DFT results

[r2SCAN+rVV10] Cs2Ge2S5 (No. 15): frequency of the highest phonon mode = 474 cm⁻¹, ω_LO,max at Γ = 473 cm⁻¹, average phonon wavenumber = 186 cm⁻¹, Debye temperature θ_D from the average phonon frequency = 357 K, width of the largest phonon bandgap = 130 cm⁻¹, E_ZPE = 34.6 meV per atom
[DFT-r2SCAN] CoCu (P-3m1): mean Bader effective charge Q_B of Co = 0.02 e, mean Bader effective charge Q_B of Cu = -0.02 e
[DFT-r2SCAN] Ga5Ti3 (No. 63): interband ε_2 at 0.5 eV = 59, interband ε_2 at 0.75 eV = 44, interband ε_2 at 1 eV = 35, interband ε_2 at 1.25 eV = 28, interband ε_2 at 1.5 eV = 24, interband ε_2 at 2 eV = 19
[DFT-PBEsol] IrRbTe2 (No. 164): mean atomic volume = 29 A^3/atom
[DFT-r2SCAN] AgBaP3O9 (No. 19): E_above_hull = 0.0 meV per atom, energy of cohesion = 5.27 eV per atom, crystal density = 3.95 g cm⁻³
[DD-RSH-CAM] LaNbO4 (lanthanum niobate) (No. 88), magnesium substitutional on lanthanum: E(2+/+) - E_VBM = 1.94 eV, E_CBM - E(2+/+) = 5.11 eV, E(+/-) - E_VBM = 2.08 eV, E_CBM - E(+/-) = 4.97 eV
[r2SCAN+rVV10 and r2SCAN] HfTl2Se3 (No. 11): mean energy of the longitudinal polar phonons = 19 meV
[DFT-r2SCAN] CoZr2As (No. 11): log-log slope of magnetic moment versus volume = 3.63, bulk modulus B = 136 GPa
[DFT-r2SCAN] RhPdRbF6 (No. 74): V_zz at the Rb nucleus = -0.33 ×10²¹ V/m², quadrupole asymmetry parameter for rubidium = 0.30, Rb NQCC (absolute value) = 1.08 MHz, highest NQR transition frequency for Rb = 0.546 MHz, V_zz at the Rh nucleus = 6.51 ×10²¹ V/m², quadrupole asymmetry parameter for rhodium = 0.09
[r2SCAN+rVV10] BiCaLi (No. 62) (remark: without LO-TO splitting): highest phonon wavenumber at q = 0 (without LO–TO splitting) = 352 cm⁻¹
[DFT-r2SCAN] (010)-oriented CoFeAs4 surface (No. 10): surface formation energy = 1.2 J m⁻²
[DFT-r2SCAN] Ca3MgSi6 (Pm): crystal density = 2.126 g cm⁻³, nearest-neighbor distance averaged over all atoms = 2.559 Å, unit-cell edge length a = 6.496 Å, unit-cell parameter b = 4.153 Å, cell parameter along the c axis = 9.068 Å, cell angle beta (conventional cell) = 91.35 degrees
[DFT-r2SCAN] Sr5Zn2Bi (I4/mcm): mean Bader effective charge Q_B of Sr = 1.17 e, mean Bader effective charge Q_B of Zn = -1.72 e, mean Bader effective charge Q_B of Bi = -2.31 e
[DFT (LDA)] V2ZrS3Se3 (No. 156): electronic density of states near the Fermi level (within about 0.2 eV) = 0.483 states/eV per atom, spin polarisation of the electronic states near the Fermi level = 28.67 %, max. atomic spin moment m_s = 1.001 μ_B
[r2SCAN+rVV10 with HSE06 band edges] HgMg3Te4 (No. 215), aluminum substitutional on magnesium: E(+/0) - E_VBM = 1.96 eV, E_CBM - E(+/0) = 0.02 eV
[DFT-HSE06] Sc2O3 glass, chlorine interstitial, site-averaged (remark: this method missed its lab check; a learned potential made the glass; only 3 of 6 sites gave a value): vertical level position in the gap measured from E_V, charge change +1 to 0 = 5.12 eV, vertical charge transition level below the CBM, charge +1 to 0 = 0.38 eV
[r2SCAN+U] Li2CrO4 (lithium chromate) (No. 148): bulk elastic modulus = 50 GPa
[DFT-r2SCAN] Zn3Fe (No. 59): total magnetic moment per atom = 0.0 μB/atom
[DFT-r2SCAN] Cu6Zn3Sn3Se4S8 (Cm): formation energy = -0.5 eV per atom
[r2SCAN with HSE06 band edges] BaSi7P10 (P1), P on Si's site, site 1a at 0.67 0.38 0.17, in the growth that favours it most (remark: further charges may be stable): E_f(q = +1, E_F = E_VBM) = -0.23 eV, E_f(q = 0, E_F = E_VBM) = 0.99 eV, E_f(q = -1, E_F = E_VBM) = 2.15 eV
[DFT-r2SCAN] Au2Pd2Nb (No. 12): interband ε_2 at 0.5 eV = 18, interband ε_2 at 0.75 eV = 23, interband ε_2 at 1 eV = 39, interband ε_2 at 1.25 eV = 39, interband ε_2 at 1.5 eV = 31, interband ε_2 at 2 eV = 29
[DFT-r2SCAN] Nb4Ga2O13 (No. 12): static dielectric constant = 20
[r2SCAN+U] UMn2CeO8 (No. 82): E_above_hull = 155 meV per atom, crystal density = 6.99 g cm⁻³
[DFT-r2SCAN] Mn2P (I4/mcm), +2.4% shear strain between [001] and [110]: electronic density of states near the Fermi level (within about 0.2 eV) = 1.058 states/eV per atom, strain energy per atom = 2.101 meV per atom, σ_shear = 2.640 GPa
[DFT-HSE06] BiSr2Br2 (No. 139): mean atomic volume = 37 A^3/atom
[HSE06 + spin-orbit coupling] Al0.625Ga0.375P/Al0.875Ga0.125As0.0625P0.9375 on GaAs0.3125P0.6875(001): band offset CBM(second layer) − CBM(first layer) = -0.112 eV, band offset VBM(first layer) − VBM(second layer) = 0.121 eV, calculated energy gap of the first layer = 2.144 eV, calculated energy gap of the second layer = 2.153 eV
[DFT-r2SCAN] FeCa3N3 (No. 176): total magnetic moment per atom = 0.0 μB/atom
[r2SCAN + spin-orbit coupling] HgNaPO4 (No. 63), electrons in the conduction band: Seebeck coefficient at room temperature and a carrier concentration of 1e+18 cm⁻³ = -389 μV K⁻¹, Seebeck coefficient at room temperature and a carrier concentration of 1e+19 cm⁻³ = -200 μV K⁻¹, Seebeck coefficient at room temperature and a carrier concentration of 1e+20 cm⁻³ = -62 μV K⁻¹
[r2SCAN+rVV10] C12H8Cl2N4Ni (No. 43): depth of the opposite-spin VBM below the overall VBM = 0.35 eV, CBM offset between the two spin channels = 0.01 eV
[DFT-r2SCAN] InNi2Nd2 (No. 127): plasma energy ħω_p = 3.63 eV, Fermi velocity v_F (rms) = 4.16 ×10⁵ m/s, ρ_0 × λ = 16.4 ×10⁻¹⁶ Ω m², smallest intraband plasma frequency = 3.31 eV, ω_p,max = 4.20 eV, product of bulk resistivity and mean free path (ρ_0λ) along the optimal axis = 13.3 ×10⁻¹⁶ Ω m²
[r2SCAN+rVV10 with HSE06 band edges] Pm-3m RuAl(110) on Fm-3m K2S(110) (remark: this method failed a lab check: a barrier's change between two metals on one substrate): Schottky barrier Φ_n = 0.453 eV, Schottky barrier Φ_p = 2.90 eV
[DFT-r2SCAN] EuOF (R-3m): mean Bader basin volume V_Bader of Eu = 14.8 Å^3, mean Bader basin volume V_Bader of O = 14.3 Å^3, mean Bader basin volume V_Bader of F = 13.0 Å^3